DFT results

crystal, space group, system, theory, remark, result
TaW3Nb2, Cmm2, -, PBEsol+DMFT, -, Sommerfeld coefficient 10.182 mJ/(mol K²)
Rb2O2H2SeCl4, Cmc21, -, r2SCAN meta-GGA, -, phonon entropy at 50 K 67 J/(mol K); phonon entropy at 100 K 162 J/(mol K); phonon entropy at 200 K 296 J/(mol K); phonon entropy at 298 K 384 J/(mol K); phonon entropy at 600 K 551 J/(mol K); phonon entropy at 1000 K 679 J/(mol K)
orthorhombic strontium yttrium manganese oxide SrYMn2O6, "Pmn2_1, #31", -, r2SCAN+U, -, energy above the convex hull 22 meV/atom; density of states at the Fermi energy 0.14 per eV per atom; bare electronic specific heat coefficient γ 3.2 mJ/(mol K²); theoretical density 5.68 g/cm3
trigonal magnesium lanthanum nickel phosphide MgLaNi2P2, "P-3m1, #164", -, PBEsol+DMFT, -, Sommerfeld coefficient 7.440 mJ/(mol K²)
GaRuSbO6, P42nm, -, r2SCAN meta-GGA, -, phonon entropy at 50 K 4.5 J/(mol K); phonon entropy at 100 K 26.1 J/(mol K); phonon entropy at 200 K 85.5 J/(mol K); phonon entropy at 298 K 142.2 J/(mol K); phonon entropy at 600 K 271.8 J/(mol K); phonon entropy at 1000 K 379.8 J/(mol K)
BaLa3In4, Pmma, -, r2SCAN meta-GGA, -, energy above the convex hull 59 meV/atom; energy of cohesion 3.51 eV per atom; density of states at the Fermi energy 0.55 per eV per atom; bare electronic specific heat coefficient γ 10.24 mJ/(mol K²); theoretical density 6.51 g/cm3
cubic barium rhodium tantalum oxide Ba2RhTaO6, "Fm-3m, #225", -, r2SCAN meta-GGA, -, min. optical phonon freq. at Γ (imag. as negative) 125.1 cm^-1; average linear thermal expansion coefficient at 300 K 7.163 ppm/°C; mean Gruneisen parameter ⟨γ⟩ (300 K) 1.535; heat capacity at 300 K under constant pressure 202.3 J/(mol K); S_298.15 220.8 J/(mol K)
monoclinic calcium nickel oxide Ca2Ni3O8, "C2/m, #12", -, r2SCAN+U, -, phonon entropy at 50 K 6 J/(mol K); phonon entropy at 100 K 32 J/(mol K); phonon entropy at 200 K 112 J/(mol K); phonon entropy at 298 K 192 J/(mol K); phonon entropy at 600 K 380 J/(mol K); phonon entropy at 1000 K 536 J/(mol K)
orthorhombic SnZrSeS3, "Pmn2_1, #31", -, r2SCAN+rVV10, -, phonon entropy at 50 K 27.6 J/(mol K); phonon entropy at 100 K 70.8 J/(mol K); phonon entropy at 200 K 146.4 J/(mol K); phonon entropy at 298 K 199.2 J/(mol K); phonon entropy at 600 K 299.4 J/(mol K); phonon entropy at 1000 K 375.0 J/(mol K)
orthorhombic cerium nickel boride CeNi12B6, "Cmc2_1, #36", -, r2SCAN meta-GGA, -, energy above the convex hull 0.0 meV/atom; energy of cohesion 5.50 eV per atom; density of states at the Fermi energy 0.54 per eV per atom; bare electronic specific heat coefficient γ 24.3 mJ/(mol K²); theoretical density 7.90 g/cm3
Ni2VSe4, C2/m, -, r2SCAN meta-GGA, -, energy above the convex hull 41 meV/atom; energy of cohesion 3.99 eV per atom; density of states at the Fermi energy 0.35 per eV per atom; bare electronic specific heat coefficient γ 5.74 mJ/(mol K²); theoretical density 6.39 g/cm3
Hf2IrGa2, P4/mnc, -, r2SCAN meta-GGA, -, energy above the convex hull 19 meV/atom; energy of cohesion 5.88 eV per atom; density of states at the Fermi energy 0.13 per eV per atom; bare electronic specific heat coefficient γ 1.50 mJ/(mol K²); theoretical density 13.39 g/cm3; formation energy E_f calculated with spin–orbit coupling (SOC) -0.781 eV per atom
monoclinic potassium thorium plutonium telluride K2Th2PuTe6, "C2/m, #12", -, r2SCAN+rVV10, -, energy above the convex hull 44 meV/atom; energy of cohesion 4.45 eV per atom; density of states at the Fermi energy 0.48 per eV per atom; bare electronic specific heat coefficient γ 12.4 mJ/(mol K²); theoretical density 5.90 g/cm3; formation energy E_f calculated with spin–orbit coupling (SOC) -1.406 eV per atom
cubic Ca-La-Ag-Ga compound CaLaAgGa, "F-43m, #216", -, r2SCAN meta-GGA, -, energy above the convex hull 35 meV/atom; energy of cohesion 3.39 eV per atom; density of states at the Fermi energy 0.70 per eV per atom; bare electronic specific heat coefficient γ 6.60 mJ/(mol K²); theoretical density 5.67 g/cm3
MnB4, Pnnm, -, PBEsol+DMFT, -, Sommerfeld coefficient 9.185 mJ/(mol K²)
MnSeO4·H2O, C2/c, -, r2SCAN+U, -, phonon entropy at 50 K 15.3 J/(mol K); phonon entropy at 100 K 47.7 J/(mol K); phonon entropy at 200 K 109.8 J/(mol K); phonon entropy at 298 K 161.1 J/(mol K); phonon entropy at 600 K 274.5 J/(mol K); phonon entropy at 1000 K 372.6 J/(mol K)
Zr6Ni16Ge7, Fm-3m, -, r2SCAN meta-GGA, -, energy above the convex hull 0.0 meV/atom; energy of cohesion 5.28 eV per atom; density of states at the Fermi energy 0.58 per eV per atom; bare electronic specific heat coefficient γ 39.4 mJ/(mol K²); theoretical density 8.56 g/cm3
ScZrGe, I4/mmm, -, r2SCAN meta-GGA, -, energy above the convex hull 85 meV/atom; energy of cohesion 5.26 eV per atom; density of states at the Fermi energy 0.90 per eV per atom; bare electronic specific heat coefficient γ 6.33 mJ/(mol K²); theoretical density 5.79 g/cm3
LiMgP, P-43m, -, "r2SCAN, quasi-harmonic to first order, at constant pressure, with the electrons' part, if any", -, r2SCAN isobaric heat capacity at 300 K 66.3 J/(mol K)
orthorhombic silver indium tin sulfide Ag2InSnS4, "Pmn2_1, #31", -, r2SCAN+rVV10, -, energy above the convex hull 124 meV/atom; energy of cohesion 3.47 eV per atom; density of states at the Fermi energy 0.19 per eV per atom; bare electronic specific heat coefficient γ 3.60 mJ/(mol K²); theoretical density 4.87 g/cm3; formation energy E_f calculated with spin–orbit coupling (SOC) -0.373 eV per atom
HfTi2Te6, P-31c, -, PBEsol+DMFT, -, Sommerfeld coefficient 12.177 mJ/(mol K²)
Sr2CuAu4Ga3, P-4m2, -, r2SCAN meta-GGA, -, energy above the convex hull 30 meV/atom; energy of cohesion 3.54 eV per atom; density of states at the Fermi energy 0.44 per eV per atom; bare electronic specific heat coefficient γ 10.4 mJ/(mol K²); theoretical density 9.74 g/cm3; formation energy E_f calculated with spin–orbit coupling (SOC) -0.585 eV per atom
monoclinic W-Ti compound W5Ti3, "Pm, #6", -, PBEsol+DMFT, -, Sommerfeld coefficient 19.176 mJ/(mol K²)
V2RhAu, P4/mmm, -, r2SCAN meta-GGA, -, energy above the convex hull 78 meV/atom; energy of cohesion 4.79 eV per atom; density of states at the Fermi energy 0.83 per eV per atom; bare electronic specific heat coefficient γ 7.84 mJ/(mol K²); theoretical density 11.54 g/cm3; formation energy E_f calculated with spin–orbit coupling (SOC) -0.269 eV per atom
trigonal Hf-Pt-Zn compound HfPt3Zn2, "P-3m1, #164", -, r2SCAN meta-GGA, -, energy above the convex hull 75 meV/atom; energy of cohesion 5.19 eV per atom; density of states at the Fermi energy 0.37 per eV per atom; bare electronic specific heat coefficient γ 5.28 mJ/(mol K²); theoretical density 15.85 g/cm3; formation energy E_f calculated with spin–orbit coupling (SOC) -0.767 eV per atom
tetragonal Yb-Ga compound YbGa4, "I4/mmm, #139", -, r2SCAN meta-GGA, -, energy above the convex hull 0.0 meV/atom; energy of cohesion 3.10 eV per atom; density of states at the Fermi energy 0.26 per eV per atom; bare electronic specific heat coefficient γ 3.10 mJ/(mol K²); theoretical density 7.75 g/cm3; formation energy E_f calculated with spin–orbit coupling (SOC) -0.416 eV per atom
orthorhombic Mg-Ag-Zn compound Mg11Ag4Zn9, "Cmmm, #65", -, r2SCAN meta-GGA, -, energy above the convex hull 88 meV/atom; energy of cohesion 1.90 eV per atom; density of states at the Fermi energy 0.28 per eV per atom; bare electronic specific heat coefficient γ 15.8 mJ/(mol K²); theoretical density 5.05 g/cm3
amorphous FeTaSiP alloy (atomic ratio Fe:Ta:Si:P = 69:10:16:5), -, -, r2SCAN meta-GGA, a learned potential made the glass, vibrational entropy at 300 K 3.42 k_B per atom; zero-point vibrational energy (ZPVE) 39.9 meV/atom
La5Y7, C2/m, -, r2SCAN meta-GGA, -, energy above the convex hull 13 meV/atom; energy of cohesion 4.03 eV per atom; density of states at the Fermi energy 1.08 per eV per atom; bare electronic specific heat coefficient γ 30.5 mJ/(mol K²); theoretical density 5.15 g/cm3
monoclinic Ca2Si5N8, "Cc, #9", -, r2SCAN meta-GGA, -, equilibrium volume at 300 K 12.11 A^3/atom; theoretical density at a temperature of 300 K 3.04 g/cm3; bulk modulus without zero-point or thermal effects 174 GPa; 0 K bulk modulus 170 GPa; 300 K bulk modulus 170 GPa; heat capacity Cp at 300 K 225 J/(mol K)
CuTi2Sb3, P-4m2, on the lattice of CuTa2Sb3, PBEsol+DMFT, -, Sommerfeld coefficient 15.924 mJ/(mol K²)
trigonal Sc-Au-Zn compound Sc3Au2Zn, "P-3m1, #164", -, r2SCAN meta-GGA, -, energy above the convex hull 6 meV/atom; energy of cohesion 4.11 eV per atom; density of states at the Fermi energy 0.61 per eV per atom; bare electronic specific heat coefficient γ 8.70 mJ/(mol K²); theoretical density 8.60 g/cm3; formation energy E_f calculated with spin–orbit coupling (SOC) -0.742 eV per atom